First-principles data

Calculations on ZnBeF$_{4}$ (zinc tetrafluoroberyllate) [Cmcm] with DFT (r2SCAN) yield a formation energy of -3.01 eV per atom.
Calculations on Sc$_{3}$Te$_{4}$ (scandium telluride) [I-43d] with DFT (r2SCAN) yield a formation energy of -1.21 eV per atom.
With MACE-MPA-0 (a learned potential that was trained on PBE), at its own relaxed structure and not DFT's, we obtain for Ta$_{5}$Ge$_{3}$ (tantalum germanide) [I4/mcm] a formation energy of -0.36 eV per atom.
Calculations on Nb$_{2}$V$_{2}$CrMoAl$_{2}$ [Pmn2$_{1}$] (2/2 superlattice) with DFT (PBEsol) yield a formation energy of -0.12 eV per atom.